Simulation summary

Crystal; Space group; Functional; Result
Si5Sn; P3m1; DFT-HSE06; "unit-cell volume (6 atoms) 133.7 Å³; volume per atom 22.29 Å³"
In3AlP2As2; Fmm2; DFT-PBEsol; "volume of the unit cell (32 atoms) 810.7 Å³; volume per atom 25.34 Å³"